First-principles data

Q: What does HSE06 hybrid DFT give for Ca3SiO (Imma)?
A: The unit cell volume is 416.3 Å³, the number of atoms in the cell is 20 and the volume per atom is 20.82 Å³.

Task: estimate the r2SCAN meta-GGA result for Ge3Sn2SeTe4 (I4mm, tetragonal).
Answer: unit-cell volume 577.7 Å³ and number of formula units Z 2